Computed values

| Crystal | Symmetry | Case | Method | Median heat-carrier MFP [nm] | Median group velocity vg of the heat carriers [km/s] | Median lifetime of heat-carrying phonons [ps] |
|---|---|---|---|---|---|---|
| delafossite YCuO₂ | R3̄m | evaluated at temperature T = 600 K | r2SCAN meta-GGA | 53 | 3.3 | 15 |
| MnInCr₂O₆ | P1 | evaluated at temperature T = 600 K | r2SCAN+U | 31 | 3.7 | 7.1 |
| CaTi2O5 | Pmmn | at 600 K | r2SCAN meta-GGA | 4.0 | 3.1 | 1.4 |
| CuCoV4O12 | P1 | at 300 K | r2SCAN+U | 6.4 | 2.6 | 2.5 |
| NiPdS₄ | C2/c | evaluated at temperature T = 600 K | r2SCAN+rVV10 | 16 | 3.5 | 4.2 |
| ordered In₀.₇₅Al₀.₂₅P | P4̄3m | evaluated at temperature T = 600 K | r2SCAN meta-GGA | 170 | 2.5 | 71 |
| ordered W₀.₈₇₅Mo₀.₁₂₅ | Im3̄m | evaluated at temperature T = 600 K | r2SCAN meta-GGA | 51 | 2.6 | 23 |
| ordered ZnTe₀.₂Se₀.₈ | I4̄m2 | evaluated at temperature T = 600 K | r2SCAN meta-GGA | 49 | 2.1 | 23 |